hexagonal BiTi (space group #194) by r²SCAN -> Ti-3d N(E_F) per eV per Ti atom 1.35, Bi-6s N(E_F) per eV per Bi atom 0.002, Bi-6p N(E_F) per eV per Bi atom 0.042
tetragonal In2CuAgS4 (space group #82), (110) facet, CuInS2 termination above S, from the bulk band edges by r²SCAN -> E_vac − E_CBM 5.02 eV
Ga2CO (space group R-3m) by r²SCAN -> formation energy per atom -0.49 eV per atom
rhombohedral Co9MgSc2 (space group #166) by r²SCAN -> g(E_F) 0.78 per eV per atom
orthorhombic RhIr3Mn2Ta2 (space group #69) by PET-OMat-S (machine-learned potential) -> V/N 14.7 Å³ per atom
FrCs2I3Cl6 (space group C2/m) by PET-MAD-S 1.6 (machine-learned potential) -> formation energy per atom -1.40 eV per atom
tetragonal aluminum phosphate (space group #82), (100) facet by r²SCAN -> surface energy 0.46 J/m²
tetragonal ZnZr4Sc5 (space group #123) by r²SCAN -> saturation magnetic polarisation J_s 0.003 T, spin polarisation P(E_F) -18 %
triclinic C10H2CuF12O4 (space group #2) by optPBE-vdW -> computed bandgap energy 0.98 eV
IrSi on BeTe(110) by r2SCAN with HSE06 band edges (remark: this method failed a lab check: a barrier's change between two contacts on one III–V crystal; this method failed a lab check: a barrier's change between two nitrides or other such compounds on Si or Ge) -> Schottky barrier to the conduction band 1.80 eV, Schottky barrier to the valence band 0.61 eV
LaScCo4B4 (space group P4/mmm) by r²SCAN -> La-5d N(E_F) per eV per La atom 0.46, La-4f N(E_F) per eV per La atom 0.075, Sc-3d N(E_F) per eV per Sc atom 0.27, Co-3d N(E_F) per eV per Co atom 0.35, B-2p N(E_F) per eV per B atom 0.15
rhombohedral InCu21Rh6RuMg13 (space group #146), (0001) facet by r²SCAN (remark: on the Mg6In side of (0001), next to Ru) -> E_a(CH4(g) dissociative adsorption, r2SCAN) 0.33 eV, energy barrier for CH4 dissociation from the molecularly adsorbed state (r²SCAN) 0.49 eV, r2SCAN TS energy for CH4 dissociation relative to the gas-phase molecule and clean surface 0.33 eV
tetragonal Bi4Mg2CaSr (space group #107) by r2SCAN+rVV10 -> G 25.3 GPa, modulus of elasticity 61.7 GPa, Poisson ratio 0.22, mass density 6.90 g cm⁻³, bulk modulus B 35.6 GPa, A_U 0.32
BaGa2Ge2O8 (space group P21/c), interstitial O by HSE -> (2+/+) CTL above the VBM 0.76 eV, (2+/+) CTL below the CBM 4.56 eV, (+/0) CTL above the VBM 1.24 eV, donor ionization energy (+/0) 4.08 eV, acceptor ionization energy (0/−) 3.25 eV, (0/−) CTL below the CBM 2.07 eV
trigonal NpCrYO6 (space group #163) by r2SCAN+U -> avg. Bader vol. (Y) 12.9 Å³, avg. Bader vol. (Cr) 7.7 Å³, avg. Bader vol. (Np) 14.0 Å³, avg. Bader vol. (O) 13.8 Å³
perovskite gadolinium manganite, temp. 300 K by r2SCAN+U -> phononic part of the thermal conductivity 5.8 W m⁻¹ K⁻¹, lattice contribution to thermal conductivity in the isotopically pure limit 5.8 W m⁻¹ K⁻¹, κ_L at 100 nm grain size 4.0 W m⁻¹ K⁻¹, thermal diffusivity of the lattice 2.0 mm²/s, constant-volume heat capacity 2.84 MJ/(m³ K), heat-capacity-weighted phonon–phonon linewidth in per cent of frequency 1.9